Q: What does r2SCAN give for Al2Te3 (space group #44)?
A: The volume of the unit cell is 327.3 Å³ and the number of formula units Z is 2.

Task: estimate the r2SCAN result for orthorhombic SnSe (space group #62).
Answer: unit-cell volume 226.3 Å³ and number of atoms in the cell 8

Q: What does PET-OMat-S (machine-learned potential) give for V6NiBi2 (space group #189)?
A: The volume of the conventional unit cell (Z = 1) is 148.8 Å³ and the volume per atom is 16.53 Å³.

Q: What does PBEsol give for Ag2Cr3SeS5Te (space group #143)?
A: The unit cell volume (Z = 1) is 203.9 Å³.

Q: What does SCAN give for Pd3S2 (space group #155)?
A: The unit cell volume (hexagonal axes, 15 atoms) is 254.2 Å³.

Q: What does r2SCAN+rVV10 give for WTiMo2S8 (space group Imm2)?
A: The unit cell volume (Z = 2) is 438.7 Å³.

Q: What does r2SCAN+rVV10 give for HgAsP (space group #160)?
A: The cell volume (hexagonal axes) is 223.0 Å³ and the number of atoms in the cell is 9.

Task: estimate the r2SCAN+D3(BJ) result for LuIn5C3At6 (space group #157).
Answer: volume of the unit cell (Z = 1) 396.6 Å³ and volume per atom 26.44 Å³

Task: estimate the r2SCAN result for Fe4GaGeTe3 (space group P-3m1).
Answer: unit cell volume 409.9 Å³ and number of atoms in the cell 18

Task: estimate the PBEsol result for Pt3GeSi2 (space group #8) (remark: doubtful: it relaxed to a cell whose proportions differ from the given one's by over 8%).
Answer: cell volume 193.5 Å³ and number of atoms in the cell 12

Task: estimate the SevenNet-0+D3(BJ) (machine-learned potential) result for RbNaCdS2 (space group #119).
Answer: cell volume V 257.7 Å³, number of formula units Z 2 and volume per atom 25.77 Å³

Task: estimate the r2SCAN+U result for AgTiF6 (space group #5).
Answer: volume of the conventional unit cell 475.8 Å³ and number of atoms in the cell 32